monoclinic Nb2NiGe [P2_1/m] was studied in DFT (r2SCAN), where its elastic constant (C11) equals 348 GPa, its elastic constant (C12) equals 143 GPa, its elastic constant (C13) equals 138 GPa, its elastic constant (C22) equals 291 GPa, its elastic constant (C23) equals 156 GPa and its elastic constant (C33) equals 263 GPa.

Within DFT (r2SCAN), tetragonal Ta2SiH [I4/mcm] is found to have a field gradient Vzz (Ta) of -9.94 ×10²¹ V/m², a field gradient's asymmetry (Ta) of 0.99, a quadrupole coupling size (Ta) of 762 MHz, a highest NQR line (Ta) of 146 MHz, a field gradient Vzz (Si) of 3.83 ×10²¹ V/m² and a field gradient's asymmetry (Si) of 0.00.

Within DFT (r2SCAN), V3Ir on diamond(110) is found to have an interface energy of 3.61 J/m².

cubic Cr3Sn [Pm-3n] (in the Cr3Al lattice) was studied in SevenNet-0 (machine-learned potential), where its bulk modulus equals 427 GPa.

cubic KSrTiOsO6 [F-43m] was studied in r2SCAN+U, by a search for non-collinear orders, where its net moment with spins free to turn equals 0.00 μB per formula unit.

orthorhombic FrCoO2 [Cmcm] was studied in r2SCAN+U shifted to the HSE06 gap, where its refractive index at long wavelengths equals 1.82, its electronic permittivity equals 3.32, its refractive index at 589 nm equals 1.88, its birefringence at long wavelengths equals 0.327, its birefringence at 589 nm equals 0.383 and its Abbe number equals 21.

Within r2SCAN+rVV10, C17H13F4NOS [P-1] is found to have an electron mass (at 11° from [1−10]) of 7.1 m_e and an electron mass (at 15° from [110]) of 9.5 m_e.

Within r2SCAN with HSE06 band edges, the O vacancy (V_O) in tetragonal bismuth oxysulfide (Bi2O2S) [I4/mmm] (remark: further charges may be stable; By its imaginary polar vibration the perfect crystal would distort at 0 K, and these numbers are for the undistorted form) is found to have a transition level above valence band (+2/0) of 1.52 eV and a transition level below conduction band (+2/0) of 0.04 eV.

orthorhombic copper germanium sulfide (Cu2GeS3) [Imm2] was studied in r2SCAN+SOC (remark: The undoped crystal's own electrons and holes change the coefficient by 10 μV/K or more up to 10²⁰ per cm³ at 300 K, up to 10²⁰ at 600 K and up to 10²¹ at 900 K, and the second set's often at heavier doping and lower temperature too. Those values, of which some even have their sign reversed, hang on the overlap, and on giving electrons and holes the same relaxation time. r2SCAN can close a real gap. HSE06 gives these bands a gap of 0.65 eV), where its undoped conductivity over relaxation time (c, 300 K) equals 1.8 ×10¹⁸ per Ω m s, its undoped conductivity over relaxation time (c, 600 K) equals 4.1 ×10¹⁸ per Ω m s and its undoped conductivity over relaxation time (c, 900 K) equals 6.7 ×10¹⁸ per Ω m s.

Within r2SCAN with HSE06 band edges, a H interstitial (H_i) in chalcopyrite CuBS2 (under the most favorable growth conditions for the defect) is found to have a formation energy with Fermi level in mid gap of 2.13 eV.

Within DFT (r2SCAN), orthorhombic LaAu5Ga3 [Cmcm] is found to have a states at the Fermi level per eV per atom of its element (La 5d) of 0.60, a states at the Fermi level per eV per atom of its element (La 4f) of 0.10, a states at the Fermi level per eV per atom of its element (Au 5d) of 0.079, a states at the Fermi level per eV per atom of its element (Ga 4s) of 0.073 and a states at the Fermi level per eV per atom of its element (Ga 4p) of 0.37.

MgZr2In [Fm-3m] was studied in DFT (LDA), where its lowest optical phonon at the zone centre (negative if imaginary) equals 145.2 cm⁻¹.

monoclinic Rb2PdHBr6 [C2/m] was studied in r2SCAN+rVV10, where its field gradient Vzz (Rb) equals 1.00 ×10²¹ V/m², its field gradient's asymmetry (Rb) equals 0.48, its quadrupole coupling size (Rb) equals 3.22 MHz, its highest NQR line (Rb) equals 1.67 MHz, its field gradient Vzz (H) equals 0.84 ×10²¹ V/m² and its field gradient's asymmetry (H) equals 0.00.

Within r2SCAN+rVV10, monoclinic yttrium monocarbide (YC) [C2/m] is found to have an electrons outside the atoms per formula unit of 0.05.

Within DFT (r2SCAN), orthorhombic Mg3SeS2 [Immm] (temp. 300 K) is found to have a frequency below which heat is carried (50%) of 66 cm-1 and a frequency below which heat is carried (90%) of 194 cm-1.

Within DFT (r2SCAN), the (001) monoclinic LaY15O24 surface [C2] (YO3 termination above LaY and, on the other side, YO2 termination above O, 2 Y, YO3 and YO2) is found to have a mean surface energy of 1.27 J/m², a filled surface states above valence top of 0.34 eV, an empty surface states below conduction bottom of 0.78 eV and a mean tensile surface stress averaged over directions of 0.4 N/m.